AgO6PtTe in C2/c, monoclinic, at a temperature of 600 K / r2SCAN meta-GGA / frequency below which heat is carried (50%) 66 cm-1 / frequency below which heat is carried (90%) 163 cm-1
LaMnO6SrTi in P1, triclinic / r2SCAN+U / magnetic moment 0.00 μB per atom
MgCdTe2 in P-4m2 / r2SCAN meta-GGA / bulk modulus 39 GPa
AuEu3O6 in P-1, triclinic / r2SCAN meta-GGA / effective density of valence states at 300 K 1.2e+20 per cm³ / distance to the next valence band of its spin 0.04 eV / distance to the valence top of the other spin 0.68 eV
InPtZr in P-62c, hexagonal / r2SCAN meta-GGA / shear modulus 71.5 GPa / Young's modulus 185 GPa / Poisson ratio 0.30 / density 11.4 g/cm³ / hydrostatic bulk modulus 151 GPa / universal anisotropy index 0.16
CuTa4 in Fmmm, orthorhombic / DFT (PBEsol) / bulk modulus 196 GPa
MnO24P6Sb3 in P1, triclinic / r2SCAN+U / elastic constant (C11) 128 GPa / elastic constant (C12) 29.3 GPa / elastic constant (C13) 53.4 GPa / elastic constant (C22) 128 GPa / elastic constant (C23) 54.8 GPa / elastic constant (C33) 119 GPa
BrH2I3Pu2 in P3m1, trigonal / r2SCAN+rVV10 / mean Bader basin volume (Pu) 20.1 Å³ / mean Bader basin volume (H) 7.7 Å³ / mean Bader basin volume (I) 40.9 Å³ / mean Bader basin volume (Br) 34.5 Å³
P27YZr26 in Fm-3m, cubic / r2SCAN meta-GGA / volume 18.7 Å³ per atom
strontium bismuth niobate (SrBi2Nb2O9) in Cmc21, orthorhombic, p-type carriers / r2SCAN + SOC / Seebeck coefficient at 300 K (doping 1e+18 per cm³) 714 μV/K / Seebeck coefficient at 300 K (doping 1e+19 per cm³) 516 μV/K / Seebeck coefficient at 300 K (doping 1e+20 per cm³) 323 μV/K / Seebeck coefficient at 300 K (doping 1e+21 per cm³) 151 μV/K
Ga2NiSc in Cmcm, orthorhombic, (021)-oriented surface, terminated by Sc over Ga / r2SCAN meta-GGA / surface energy 1.62 J/m²
O16Sr2Zr7 in R-3, rhombohedral, at a temperature of 300 K / r2SCAN meta-GGA / frequency below which heat is carried in 100 nm grains (50%) 88 cm-1 / frequency below which heat is carried in 100 nm grains (90%) 198 cm-1
magnesium pyrosulfate (MgS2O7) in P-1, triclinic, self-localized electron / r2SCAN meta-GGA / hopping barrier 1.63 eV
Na2(H2SeO3)(SeO4)·H2O in Cmc21, orthorhombic / r2SCAN meta-GGA / largest electrons' part of the Pockels coefficient 0.58 pm/V
Ba2SrSc2O6 in I4/mmm, electrons / r2SCAN + SOC / Seebeck coefficient at 300 K (doping 1e+18 per cm³) -565 μV/K / Seebeck coefficient at 300 K (doping 1e+19 per cm³) -367 μV/K / Seebeck coefficient at 300 K (doping 1e+20 per cm³) -170 μV/K / Seebeck coefficient at 300 K (doping 1e+21 per cm³) -27 μV/K
MgF2 (110) deposited on TiPtGe (110) / r2SCAN+rVV10 / work of separation 0.690 J/m² / shortest distance across 2.05 Å / interface dipole 0.187 eV
ZnMoO4 in P2/c, (010) surface, ending in 2 O over Zn, from the bulk band edges / HSE06 hybrid DFT / surface electron affinity 4.48 eV
DyPt2Si in Pnma / r2SCAN meta-GGA / interband ε2 (0.5 eV) 39 / interband ε2 (0.75 eV) 28 / interband ε2 (1 eV) 21 / interband ε2 (1.25 eV) 22 / interband ε2 (1.5 eV) 21 / interband ε2 (2 eV) 21
MgSe3Zn2 in Cc, monoclinic, Ag on the Zn site / the study of a defect (r2SCAN, against HSE06's band edges, with one trapped carrier's self-interaction removed) / defect's formation energy in mid-gap, under the growth that favours it 0.31 eV
Cs2NpO4 in I4/mmm / Boltzmann equation in r2SCAN+rVV10 (remark: without scattering by spins) / ratio of the best direction's lattice thermal conductivity to the worst's at 300 K by the Boltzmann equation in r2SCAN 4.07 / lattice thermal conductivity in its worst direction at 300 K by the Boltzmann equation in r2SCAN 1.51 W/(m K) / mean lattice thermal conductivity in r2SCAN with dispersion forces at 300 K 4.6 W/(m K)
B36CCa2Si9 in Cm, monoclinic, at a temperature of 300 K / r2SCAN meta-GGA (remark: metallic, and in good metals electrons carry most of the heat; the lattice part leaves out scattering by electrons, so may be too high) / lattice thermal conductivity within one 100 nm grain (a) 9.3 W/(m K) / lattice thermal conductivity within one 100 nm grain (b) 8.2 W/(m K) / lattice thermal conductivity within one 100 nm grain (c) 10 W/(m K)
aluminum monosulfide (AlS) in Imm2, orthorhombic / r2SCAN shifted to the HSE06 gap / calculated onset above band gap 0.84 eV / onset of direct absorption at 10 per μm 3.64 eV / direct absorption at 589 nm 0.00 per μm / efficiency of an ideal solar cell 0.5 μm thick by direct absorption 2.5 %
AcAlSiZn2 in Imm2, orthorhombic / r2SCAN meta-GGA / states at the Fermi level per eV per atom of its element (Ac 6d) 0.33 / states at the Fermi level per eV per atom of its element (Ac 5f) 0.12 / states at the Fermi level per eV per atom of its element (Zn 3d) 0.008 / states at the Fermi level per eV per atom of its element (Al 3p) 0.17 / states at the Fermi level per eV per atom of its element (Si 3p) 0.22
CrRh8 in I4/mmm, tetragonal / r2SCAN+rVV10 / calculated band gap 0.00 eV